Simulation summary

Crystal; Symmetry; Theory; Remark; Magnetic moment [μB per formula unit]
monoclinic titanium vanadium tin sulfide TiV2SnS8; P2/m; mTASK; another spin order may be lower; 2.00
Fe4Co3Ni; Pmmm; DFT (LDA); another spin order may be lower; 16.31
orthorhombic mercury indium gallium oxide HgInGaO4; Imma; DFT (r2SCAN); -; 0.00
orthorhombic hafnium fluoride HfF4; Cmcm; DFT (r2SCAN); -; 0.00